Compound & Space group & measured & Functional & Remark & Result \\
\hline
GaRu5Ta2B2 & P4/mbm & - & DFT (r2SCAN) & - & ΔE_hull 0.0 meV atom⁻¹; E_coh per atom 6.85 eV atom⁻¹; total DOS at the Fermi energy 0.35 per eV per atom; γ_bare 8.2 mJ/(mol K²); theoretical density 12.51 g cm⁻³; formation energy with SOC -0.592 eV atom⁻¹ \\
Ba2SrCaSb2O & Immm & - & r2SCAN+rVV10 & - & lattice vibrational entropy at 50 K 44.1 J/(mol K); lattice vibrational entropy at 100 K 117.6 J/(mol K); lattice vibrational entropy at 200 K 219.8 J/(mol K); lattice vibrational entropy at 298 K 284.9 J/(mol K); lattice vibrational entropy at 600 K 404.6 J/(mol K); lattice vibrational entropy at 1000 K 493.5 J/(mol K) \\
GaZnON & Pmc21 & - & DFT (r2SCAN) & - & CV,m at 50 K 11.6 J/(mol K); CV,m at 100 K 32.0 J/(mol K); CV,m at 200 K 59.6 J/(mol K); CV,m at 298 K 75.6 J/(mol K); CV,m at 600 K 92.0 J/(mol K); CV,m at 1000 K 96.8 J/(mol K) \\
RhNi2Cs2S4 & Fmmm & - & r2SCAN+rVV10 & - & ΔE_hull 28 meV atom⁻¹; E_coh per atom 4.14 eV atom⁻¹; total DOS at the Fermi energy 0.23 per eV per atom; γ_bare 4.86 mJ/(mol K²); theoretical density 4.72 g cm⁻³ \\
Al2CaS4 & I422 & - & PET-OMAD-S (machine-learned potential) & - & min. optical phonon freq. at Γ (imag. as negative) 75.52 cm⁻¹; αV/3 (300 K) 18.00 ppm/°C; linear thermal expansion coefficient perpendicular to the c axis at 300 K 22.17 ppm/°C; linear thermal expansivity along c at 300 K 9.653 ppm/°C; overall Grueneisen parameter (T = 300 K) 1.255; Cp (300 K) 155.19 J/(mol K) \\
InSe & Pnnm & InSe (phase not stated): linear thermal expansion coefficient = 12.4 10⁻⁶/K (along c, 300 K), heat capacity = 12.023 cal/(mol K) (298 K), standard entropy = 19.5 cal/(mol K) (298 K) & DFT (PBEsol) & doubtful: it relaxed to a cell whose proportions differ from the given one's by over 8% & αV/3 (300 K) 3.627 ppm/°C; overall Grueneisen parameter (T = 300 K) 0.177; Cp (300 K) 48.30 J/(mol K); entropy at 298.15 K 85.44 J/(mol K) \\
RhYTe & F-43m & - & DFT (r2SCAN) & - & min. optical phonon freq. at Γ (imag. as negative) 135.7 cm⁻¹; αV/3 (300 K) 10.77 ppm/°C; overall Grueneisen parameter (T = 300 K) 1.969; Cp (300 K) 73.38 J/(mol K); entropy at 298.15 K 111.54 J/(mol K) \\
Hf2VS4Se2 & C2/m & - & PBEsol+DMFT & - & Sommerfeld constant 40.860 mJ/(mol K²) \\